Simulation summary

1. NaCa2CeO4 (space group I4/mmm): r²SCAN+U shifted to the HSE06 gap n∞ 1.86, high-frequency dielectric constant ε∞ 3.44, RI at 589 nm 1.90, long-wavelength Δn 0.019, Δn(589 nm) 0.029, direct optical absorption onset E_onset at 1 μm⁻¹ 2.58 eV
2. C8H16Cl2N4O2 (space group P2_1): r²SCAN+rVV10 average QTAIM atomic volume of C 8.0 Å3, average QTAIM atomic volume of H 5.0 Å3, average QTAIM atomic volume of O 15.4 Å3, average QTAIM atomic volume of N 11.4 Å3, average QTAIM atomic volume of Cl 33.2 Å3
3. TaCr4Al (space group F-43m): DFT-r2SCAN bare intraband plasma frequency ħω_p 3.89 eV, lowest-energy plasmon 20.68 eV, localized surface plasmon resonance quality factor −ε1/ε2 at 633 nm 0.21, solar absorptance of an opaque sample 35 %, visible light transmission (VLT) through a 10 nm film 12 %, absorptive part ε2 of the interband dielectric function averaged from 800 to 2500 nm 51
4. 1L-SnSe2/1L-HfSSe: r²SCAN+rVV10 with HSE06 band edges CBM of SnSe2 relative to HfSSe -0.274 eV
5. Sb4O4BrF3 (space group P-1): r²SCAN+rVV10 volume 18 Å3/atom
6. Y2Pt6Ge (space group C2/m): DFT-r2SCAN heat of formation -1.0 eV per atom
7. Tl4HgCl4 (space group I4/m): r²SCAN shifted to the HSE06 gap + spin-orbit coupling theoretical energy difference ΔE (absorption onset minus band gap) 0.23 eV, direct optical absorption onset E_onset at 10 μm⁻¹ 2.94 eV, direct absorption coefficient at 589 nm 0.00 per μm, η_max of an ideal 0.5 μm thick solar cell (direct transitions only) 10.1 %
8. BaSrPd4Ge2 (space group P-6m2): DFT-r2SCAN average QTAIM atomic volume of Ba 28.1 Å3, average QTAIM atomic volume of Sr 20.0 Å3, average QTAIM atomic volume of Pd 22.4 Å3, average QTAIM atomic volume of Ge 21.6 Å3
9. 1L-PtTeS/1L-GaS: HSE06 with r²SCAN's spin-orbit shift theoretical band gap Eg of GaS 3.297 eV, theoretical band gap Eg of PtTeS 1.230 eV
10. BaAl4O7 (space group Pmn2_1), calculated at 300 K: DFT-r2SCAN grain-interior phonon thermal conductivity parallel to a at 100 nm grain size 1.4 W/m·K, b-axis lattice thermal conductivity of a single 100 nm grain 2.7 W/m·K, intragranular κ_lat along the c axis (grain size 100 nm) 3.0 W/m·K
11. Rb2CdSn (space group Cmcm), neutral Rb interstitial, 32-atom cell: HSE12 theoretical largest gap near EF 0.370 eV, largest on-site spin moment 0.015 Bohr magnetons
12. AuTe2Cl (space group Cmcm), (010) surface, ending in Cl over 2 Te: r²SCAN+rVV10 cleavage energy per unit area 42.7 meV Å⁻², azimuthally averaged tensile surface stress 0.4 N/m
13. Sc2NiS (space group Cmcm): DFT-r2SCAN Ni–Ni nearest-neighbor distance 2.44 angstrom, first-neighbor distance r(Sc–S) 2.59 angstrom
14. glassy silicon-tellurium-selenium (17 at.% Si, 25.7 at.% Te and 57.3 at.% Se): r²SCAN+D3 (remark: a learned potential made the glass) per-atom formation energy -0.150 eV per atom
15. La2BiSbO4Te2 (space group Amm2): DFT-PBEsol K0 73 GPa
16. I4/mcm Ir3Si (001)/Fm-3m TaC (100): r²SCAN+rVV10 work of separation per unit area 4.11 J/m^2, shortest distance across the interface 2.06 angstrom, work function difference (Ir3Si minus TaC) 1.85 eV
17. Ca2HfZrSbP3 (space group Pm), at 2 GPa: DFT-PBEsol N(E) within ~0.2 eV of EF 0.199 states/eV per atom
18. NaGeVSe3 (space group P2_1/m): DFT-HSE06 theoretical band-gap energy 0.1 eV
19. Ca2Mg3Pd2 (space group C2/m): DFT-r2SCAN average QTAIM atomic volume of Ca 15.8 Å3, average QTAIM atomic volume of Mg 13.0 Å3, average QTAIM atomic volume of Pd 44.6 Å3
20. AsS2 (space group C2/m), on the lattice of SbS2: DFT (LDA) lowest ω_opt(Γ) (< 0 if imaginary) -101.3 cm⁻¹
21. HfSiO4 (space group I4_1/amd), La_Hf–H_i pair: DFT-HSE06 total magnetization for charge state q = +2 2 Bohr magnetons, total magnetization for charge state q = +1 1 Bohr magnetons, total magnetization for charge state q = 0 0 Bohr magnetons, total magnetization for charge state q = -2 0 Bohr magnetons
22. K2C2 (space group I4_1/acd): DFT-r2SCAN occupation n_3p per K atom 6.0, K 3p-band center vs. VBM (occupied states) -12.89 eV, occupation n_2p per C atom 3.3, C 2p-band center vs. VBM (occupied states) -1.13 eV
23. glassy germanium-tellurium-selenium (37 at.% Ge, 14 at.% Te and 49 at.% Se): r²SCAN+rVV10 (remark: a learned potential made the glass) harmonic phonon specific heat at 500 K 0.293 J g⁻¹ K⁻¹, harmonic phonon specific heat at 600 K 0.295 J g⁻¹ K⁻¹
24. Cu4Zn2SnGeSe8 (space group C2), pressurized to 0.5 GPa: DFT-HSE06 (remark: doubtful: the cell may not be fully relaxed) cell parameter a 8.016 angstrom, lattice constant b 11.24 angstrom, unit-cell parameter c 8.022 angstrom, density 5.550 g cm⁻³, avg. NN distance rNN 2.426 angstrom, relative volume change -0.951 %